First-principles data

formula; space group; method; result
Zn2HfO4; C2/m; HSE06; cell volume V (14 atoms) 179.9 Å³
Li2TiMoO6; R3; PET-OMAD-S (machine-learned potential); "cell volume V (hexagonal axes, 30 atoms) 298.4 Å³; volume per atom 9.947 Å³"
L12 Pt3Ag; Pm-3m; PBEsol; "cell volume V 61.17 Å³; number of atoms in the cell 4"
Lu3SnC; Pm-3m, cubic; r2SCAN; "cell volume V (5 atoms) 106.4 Å³; volume per atom 21.28 Å³"